- In₂Ca₂Sr₂N (I4₁/amd, #141): r2SCAN meta-GGA EPC constant λ 0.24, relative contribution of the three lowest phonon branches to λ 14 %, superconducting T_c 0.00 K, T_c (anisotropic) 0.00 K, renormalized Sommerfeld coefficient γ_0(1 + λ_ep) 5.7 mJ/(K² mol of formula units), spin-summed Fermi-level DOS 0.28 per eV per atom
- Au₃Pd₄Y₂ (C2/m, #12): r2SCAN meta-GGA imaginary part of the interband dielectric function at 3 eV 13, imaginary part of the interband dielectric function at 5 eV 8.0
- Tl4MgTe3 (I4/mcm): r²SCAN+rVV10 V/N 30 Å³/atom
- F-43m BeTe(110) on F-43m GaP(110): r²SCAN+rVV10 with HSE06 band edges valence-band offset (BeTe minus GaP) 0.34 eV